Within PBE0, the complex formed by silicon replacing gallium and sulfur replacing oxygen in β-gallia is found to have a binding energy (positive if they attract) (S_O(+2) + Si_Ga(+1) → S_O–Si_Ga(+3)) of -1.23 eV and a binding energy (positive if they attract) (S_O(0) + Si_Ga(+1) → S_O–Si_Ga(+1)) of -0.49 eV.